IrSnO4 (Cmmm) / DFT (r2SCAN) / cell volume: 137.6 Å³ / number of formula units Z: 2
WC-type vanadium(III) nitride (P-6m2) / DFT (LDA) / volume of the unit cell: 16.33 Å³ / number of atoms in the cell: 2